Simulation summary

Ti2O3 (C2/m) | r²SCAN+U | 3d orbital population per Ti atom (occupied states): 2.1 | centre of gravity of the occupied Ti 3d states with respect to the top of the valence band: -3.34 eV | 2p orbital population per O atom (occupied states): 5.0 | centre of gravity of the occupied O 2p states with respect to the top of the valence band: -5.01 eV
MgPd5Au2 (Pbam, #55) | r2SCAN | 4d orbital population per Pd atom (occupied states): 9.4 | centre of gravity of the occupied Pd 4d states with respect to the Fermi energy: -2.24 eV | 5d orbital population per Au atom (occupied states): 9.7 | centre of gravity of the occupied Au 5d states with respect to the Fermi energy: -4.21 eV
RhInGa (Pnma, #62) | r2SCAN | 4d orbital population per Rh atom (occupied states): 8.4 | centre of gravity of the occupied Rh 4d states with respect to the Fermi energy: -2.59 eV | 5s orbital population per In atom (occupied states): 1.0 | centre of gravity of the occupied In 5s states with respect to the Fermi energy: -5.79 eV | 5p orbital population per In atom (occupied states): 1.9 | centre of gravity of the occupied In 5p states with respect to the Fermi energy: -3.82 eV
SrSn5Cl12 (C2/m) | r²SCAN+rVV10 | 5s orbital population per Sn atom (occupied states): 2.0 | centre of gravity of the occupied Sn 5s states with respect to the top of the valence band: -4.70 eV | 5p orbital population per Sn atom (occupied states): 1.3 | 3p orbital population per Cl atom (occupied states): 5.5 | centre of gravity of the occupied Cl 3p states with respect to the top of the valence band: -2.75 eV
CaLa3Mg4 (Pmmm) | r2SCAN | 5d orbital population per La atom (occupied states): 2.8 | centre of gravity of the occupied La 5d states with respect to the Fermi energy: -1.09 eV | 4f orbital population per La atom (occupied states): 0.1 | centre of gravity of the occupied La 4f states with respect to the Fermi energy: -0.61 eV
La2RuSi3 (Fmmm, #69) | r2SCAN | 5d orbital population per La atom (occupied states): 2.1 | centre of gravity of the occupied La 5d states with respect to the Fermi energy: -2.29 eV | 4f orbital population per La atom (occupied states): 0.2 | centre of gravity of the occupied La 4f states with respect to the Fermi energy: -1.37 eV | 4d orbital population per Ru atom (occupied states): 7.5 | centre of gravity of the occupied Ru 4d states with respect to the Fermi energy: -1.77 eV
Sr3Pt5In6 (Pmmn, #59) | r2SCAN | 5d orbital population per Pt atom (occupied states): 9.2 | centre of gravity of the occupied Pt 5d states with respect to the Fermi energy: -3.04 eV | 5s orbital population per In atom (occupied states): 1.3 | centre of gravity of the occupied In 5s states with respect to the Fermi energy: -5.78 eV | 5p orbital population per In atom (occupied states): 2.2 | centre of gravity of the occupied In 5p states with respect to the Fermi energy: -3.04 eV
Y4Ru2CuZn (R-3m) | r2SCAN | 4d orbital population per Y atom (occupied states): 2.2 | centre of gravity of the occupied Y 4d states with respect to the Fermi energy: -1.99 eV | 4d orbital population per Ru atom (occupied states): 7.6 | centre of gravity of the occupied Ru 4d states with respect to the Fermi energy: -1.72 eV | 3d orbital population per Cu atom (occupied states): 9.7 | centre of gravity of the occupied Cu 3d states with respect to the Fermi energy: -3.23 eV